Zn3SrSi (space group No. 107); MS-PBEl; unit cell volume 195.3 Å³; number of atoms in the cell 10
rocksalt lead telluride (space group No. 225); optB88-vdW; unit cell volume 281.3 Å³; number of formula units Z 4